Computed values

Task: estimate the r²SCAN+rVV10 result for C12H11N3 (P2_1, #4).
Answer: modulus of rigidity 4.9 GPa, Young's modulus E 13.1 GPa, Poisson's ratio σ 0.33, D_calc 1.35 g/cm³, B 11.9 GPa and universal anisotropic index 7.2

Task: estimate the r²SCAN+rVV10 result for CsCl-type ThTe.
Answer: modulus of rigidity 57.4 GPa and Young's modulus E 142 GPa

Task: estimate the r²SCAN+rVV10 result for intermetallic MgCuAl3 (Pnma, #62).
Answer: modulus of rigidity 47 GPa and Young's modulus E 118 GPa

Q: What does r2SCAN give for strontium cerium nitride (SrCeN2) (R-3m, #166)?
A: The modulus of rigidity is 63.7 GPa, the Young's modulus E is 163 GPa, the Poisson's ratio σ is 0.28, the D_calc is 6.19 g/cm³, the B is 124 GPa and the universal anisotropic index is 0.28.

Task: estimate the r2SCAN result for HoOCl (P4/nmm, #129).
Answer: modulus of rigidity 38.8 GPa, Young's modulus E 100 GPa, Poisson's ratio σ 0.29, D_calc 7.24 g/cm³, B 68.7 GPa and universal anisotropic index 2.1

Q: What does r²SCAN+rVV10 give for As2O5 (P2_12_12_1, #19)?
A: The modulus of rigidity is 51 GPa and the Young's modulus E is 131 GPa.

Q: What does r2SCAN give for intermetallic Ca2Au2In (P4/mbm, #127)?
A: The modulus of rigidity is 19.6 GPa, the Young's modulus E is 52.8 GPa, the Poisson's ratio σ is 0.34, the D_calc is 8.04 g/cm³, the B is 56.3 GPa and the universal anisotropic index is 1.0.

Q: What does r2SCAN give for rhodium tungsten oxide (Rh3WO8) (Immm, #71)?
A: The modulus of rigidity is 74.6 GPa and the Young's modulus E is 204 GPa.

Q: What does r2SCAN give for Sr2Ru7O18 (P-1)?
A: The modulus of rigidity is 63.7 GPa, the Young's modulus E is 164 GPa, the Poisson's ratio σ is 0.29, the D_calc is 6.16 g/cm³, the B is 124 GPa and the universal anisotropic index is 0.92.

Q: What does r2SCAN give for intermetallic SrPdCuIn (R3m, #160)?
A: The modulus of rigidity is 22.5 GPa, the Young's modulus E is 59.1 GPa, the Poisson's ratio σ is 0.31, the D_calc is 6.49 g/cm³, the B is 48.6 GPa and the universal anisotropic index is 1.3.

Task: estimate the r2SCAN result for Ca2B2O5 (P212121).
Answer: modulus of rigidity 41.8 GPa, Young's modulus E 109 GPa, Poisson's ratio σ 0.30, D_calc 2.79 g/cm³, B 90.2 GPa and universal anisotropic index 0.35
Experimentally, Ca2B2O5 (P21/c) has a density of 2.85 g/cm³.

Q: What does r2SCAN give for intermetallic BaMg6Ag4 (P-6m2, #187)?
A: The modulus of rigidity is 12.1 GPa, the Young's modulus E is 33.3 GPa, the Poisson's ratio σ is 0.38, the D_calc is 4.73 g/cm³, the B is 47.3 GPa and the universal anisotropic index is 0.46.

Task: estimate the r2SCAN result for hafnium zirconium nitride (HfZr4N) (C2/c, #15).
Answer: modulus of rigidity 60.6 GPa, Young's modulus E 156 GPa, Poisson's ratio σ 0.29, D_calc 7.74 g/cm³, B 121 GPa and universal anisotropic index 0.13

Task: estimate the r2SCAN result for strontium platinum zinc boride (SrPt3ZnB) (P6/mmm, #191).
Answer: modulus of rigidity 67.4 GPa, Young's modulus E 176 GPa, Poisson's ratio σ 0.31, D_calc 12.7 g/cm³, B 151 GPa and universal anisotropic index 0.39

Task: estimate the r2SCAN result for intermetallic CaRh2Cu4 (I4/mmm, #139).
Answer: modulus of rigidity 52.5 GPa, Young's modulus E 140 GPa, Poisson's ratio σ 0.33, D_calc 8.14 g/cm³, B 138 GPa and universal anisotropic index 0.56

Q: What does r²SCAN+U give for barium vanadium oxide (BaVO3) (P1, #1)?
A: The modulus of rigidity is 71 GPa and the Young's modulus E is 178 GPa.

Task: estimate the r2SCAN result for La2EuO2 (I4/mmm).
Answer: modulus of rigidity 21 GPa and Young's modulus E 52 GPa

Task: estimate the r2SCAN result for intermetallic LaY5Mg4 (P4/mmm, #123).
Answer: modulus of rigidity 21.0 GPa, Young's modulus E 53.1 GPa, Poisson's ratio σ 0.27, D_calc 3.85 g/cm³ and B 38.0 GPa

Q: What does r²SCAN+U give for yttrium manganese oxide (YMnO4) (I4_1/amd, #141)?
A: The modulus of rigidity is 51.0 GPa, the Young's modulus E is 136 GPa, the Poisson's ratio σ is 0.33, the D_calc is 4.40 g/cm³, the B is 132 GPa and the universal anisotropic index is 2.5.

Task: estimate the r2SCAN result for intermetallic Ba2InAl (Imm2, #44).
Answer: modulus of rigidity 16.1 GPa, Young's modulus E 40.5 GPa, Poisson's ratio σ 0.26, D_calc 4.87 g/cm³, B 27.5 GPa and universal anisotropic index 0.86

Q: What does r2SCAN give for intermetallic PtZn4 (I4/m, #87)?
A: The modulus of rigidity is 53.5 GPa, the Young's modulus E is 142 GPa, the Poisson's ratio σ is 0.33, the D_calc is 10.9 g/cm³, the B is 135 GPa and the universal anisotropic index is 0.93.

Task: estimate the r2SCAN result for niobium cobalt boride (NbCoB) (P-62m, #189).
Answer: modulus of rigidity 165 GPa, Young's modulus E 410 GPa, Poisson's ratio σ 0.24, D_calc 8.19 g/cm³, B 264 GPa and universal anisotropic index 0.27

Q: What does r2SCAN give for thulium rhodium silicide (TmRh2Si2) (I4/mmm, #139)?
A: The modulus of rigidity is 95.3 GPa, the Young's modulus E is 241 GPa, the Poisson's ratio σ is 0.27, the D_calc is 8.99 g/cm³, the B is 172 GPa and the universal anisotropic index is 0.24.

Task: estimate the r2SCAN result for PdAgZnIn (F-43m).
Answer: modulus of rigidity 21.4 GPa, Young's modulus E 60.5 GPa, Poisson's ratio σ 0.42, D_calc 9.87 g/cm³, B 119 GPa and universal anisotropic index 7.5

Task: estimate the r²SCAN+U+rVV10 result for cesium chromium iodide (CsCrI3) (Pbcn, #60).
Answer: modulus of rigidity 5.6 GPa, Young's modulus E 14.9 GPa, Poisson's ratio σ 0.33, D_calc 4.80 g/cm³, B 14.9 GPa and universal anisotropic index 5.2

Q: What does r2SCAN give for intermetallic WPd2 (Immm, #71)?
A: The modulus of rigidity is 115 GPa, the Young's modulus E is 301 GPa, the Poisson's ratio σ is 0.31, the D_calc is 14.8 g/cm³, the B is 262 GPa and the universal anisotropic index is 0.78.

Q: What does r2SCAN give for intermetallic Ir5In3 (Cmmm, #65)?
A: The modulus of rigidity is 86.4 GPa, the Young's modulus E is 230 GPa, the Poisson's ratio σ is 0.33, the D_calc is 16.8 g/cm³, the B is 228 GPa and the universal anisotropic index is 0.66.

Q: What does r2SCAN give for Ba2AuZn3Ge4 (P-4m2)?
A: The modulus of rigidity is 34.6 GPa, the Young's modulus E is 87.6 GPa, the Poisson's ratio σ is 0.27, the D_calc is 7.26 g/cm³, the B is 62.9 GPa and the universal anisotropic index is 0.22.

Q: What does r2SCAN give for Hf9HgSn2 (P63/mmc)?
A: The modulus of rigidity is 51 GPa and the Young's modulus E is 133 GPa.

Task: estimate the r2SCAN result for lanthanum nickel platinum boride (La2NiPt6B) (R-3m, #166).
Answer: modulus of rigidity 49.9 GPa, Young's modulus E 135 GPa, Poisson's ratio σ 0.36, D_calc 13.9 g/cm³, B 155 GPa and universal anisotropic index 0.94

Q: What does r2SCAN give for intermetallic ScPd4Al3 (R-3m, #166)?
A: The modulus of rigidity is 44.7 GPa, the Young's modulus E is 122 GPa, the Poisson's ratio σ is 0.36, the D_calc is 7.58 g/cm³, the B is 149 GPa and the universal anisotropic index is 1.3.

Task: estimate the PBEsol result for Ti2Mn3Al (P63/mmc).
Answer: modulus of rigidity 83 GPa and Young's modulus E 219 GPa